compound & space group & method & cell volume per atom [A^3/atom] \\
\hline
ScRu$_2$Si$_2$ & I4/mmm, #139 & DFT-PBEsol & 15.5 \\
RbBaGdH$_6$ & P-6, #174 & DFT (r2SCAN) & 15.8 \\